When Ba₂Cu₃O₅ (Cmmm, #65) is calculated with DFT-PBEsol, the conventional cell volume is 292.7 Å³ and the number of atoms in the cell is 20.
When ScPb₂TaO₆ (Amm2, #38) is calculated with DFT (r2SCAN), the cell volume (20 atoms) is 276.4 Å³ and the volume per atom is 13.82 Å³.